Simulation summary

Na3BaSr2BiAs2 (No. 38) by r2SCAN+rVV10 => energy separation between the two highest valence bands 0.19 eV
IrSbSe (No. 14) by r2SCAN => energy separation between the two highest valence bands 0.69 eV